{"formula": "CeCu2Si2 (approximate, normal state near Tc)", "source": "experimental", "Sommerfeld coefficient [mJ/(mol K²)]": 1000}
{"formula": "CeAl3 (P63/mmc, SnNi3 type, C_M/T extrapolated to 0 K, heavy fermion)", "source": "experimental", "Sommerfeld coefficient [mJ/(mol K²)]": 1620}